formula & case & method & remark & result \\
\hline
a-TiO$_{2}$ & Zr$_{\mathrm{Ti}}$, mean over sites, Fermi level at the valence band's top, against ω-Zr and ω-Ti & DFT-r2SCAN & the same calculation in HSE06 failed its lab check; a learned potential made the glass & formation energy (charge +1) -1.04 eV; formation energy (charge 0) -0.76 eV; formation energy (charge -1) 2.15 eV \\
a-Hf$_{2}$Si$_{2}$N$_{2}$O$_{5}$ & N$_{\mathrm{i}}$, mean over sites, Fermi level at the valence band's top, against N2 molecules & DFT-r2SCAN & the same calculation in HSE06 failed its lab check in oxides; a learned potential made the glass & formation energy (charge +1) 1.00 eV; formation energy (charge 0) 2.22 eV; formation energy (charge -1) 3.75 eV; formation energy (charge -2) 5.69 eV; formation energy (charge -3) 6.99 eV \\
a-Si$_{4}$N$_{2}$O$_{5}$ & O$_{\mathrm{N}}$, mean over sites, Fermi level at the valence band's top, against O2 molecules and N2 molecules & DFT-r2SCAN & the same calculation in HSE06 failed its lab check in oxides; a learned potential made the glass; a lower structure may be missing & formation energy (charge +1) -3.56 eV; formation energy (charge 0) -1.27 eV; formation energy (charge -1) 1.83 eV \\
a-HfSiO$_{4}$ & Ni$_{\mathrm{i}}$, mean over sites, Fermi level at the valence band's top, against fcc Ni & DFT-r2SCAN & the same calculation in HSE06 failed its lab check; a learned potential made the glass & formation energy (charge +3) -2.79 eV; formation energy (charge +2) -3.25 eV; formation energy (charge +1) -1.09 eV; formation energy (charge 0) 2.24 eV \\
a-SiN$_{1.333}$ & vanadium incorporated on the Si site, mean over sites, Fermi level at the valence band's top, against bcc V and Si & DFT-r2SCAN & the same calculation in HSE06 failed its lab check in oxides; a learned potential made the glass & formation energy (charge +1) 0.62 eV; formation energy (charge 0) 1.19 eV; formation energy (charge -1) 2.93 eV; formation energy (charge -2) 5.58 eV \\
a-La$_{2}$O$_{3}$ & O$_{\mathrm{i}}$, mean over sites, Fermi level at the valence band's top, against O2 molecules & DFT-HSE06 & this method failed its lab check; a learned potential made the glass & formation energy (charge +1) -1.04 eV; formation energy (charge 0) -0.14 eV; formation energy (charge -1) 1.89 eV; formation energy (charge -2) 3.02 eV \\
a-Ga$_{2}$O$_{3}$ & F$_{\mathrm{O}}$, mean over sites, Fermi level at the valence band's top, against F2 molecules and O2 molecules & DFT-r2SCAN & the same calculation in HSE06 failed its lab check; a learned potential made the glass & formation energy (charge +1) -2.45 eV; formation energy (charge -1) 3.82 eV \\
a-La$_{2}$Si$_{2}$O$_{7}$ & O$_{\mathrm{i}}$, mean over sites, Fermi level at the valence band's top, against O2 molecules & DFT-HSE06 & this method failed its lab check; a learned potential made the glass & formation energy (charge 0) 0.36 eV; formation energy (charge -1) 2.97 eV; formation energy (charge -2) 4.65 eV \\
a-InGaZnO$_{4}$ & Ca$_{\mathrm{Zn}}$, mean over sites, Fermi level at the valence band's top, against fcc Ca and hcp Zn & DFT-r2SCAN & the same calculation in HSE06 failed its lab check; a learned potential made the glass & formation energy (charge +1) -2.93 eV; formation energy (charge 0) -2.97 eV \\
a-Al$_{2}$HfO$_{5}$ & K$_{\mathrm{i}}$, mean over sites, Fermi level at the valence band's top, against bcc K & DFT-r2SCAN & the same calculation in HSE06 failed its lab check; a learned potential made the glass & formation energy (charge +1) -2.26 eV; formation energy (charge 0) 1.94 eV \\
amorphous Al2O3 & Yb on Al's site, mean over sites, Fermi level at the valence band's top, against fcc Yb and fcc Al & DFT-r2SCAN & the same calculation in HSE06 failed its lab check; a learned potential made the glass; a lower structure may be missing & formation energy (charge +1) 0.65 eV \\
a-ZrO$_{2}$ & Ba$_{\mathrm{Zr}}$, mean over sites, Fermi level at the valence band's top, against bcc Ba and ω-Zr & DFT-r2SCAN & the same calculation in HSE06 failed its lab check; a learned potential made the glass & formation energy (charge 0) 6.77 eV; formation energy (charge -1) 7.84 eV; formation energy (charge -2) 8.62 eV \\
rock-salt NaCl & Va$_{\mathrm{Cl}}$ (q = 0), neutral, unpaired electrons: 1 & RPA+ on r2SCAN's orbitals & this method missed its lab check & formation energy (against half a free Cl2 molecule) 5.06 eV \\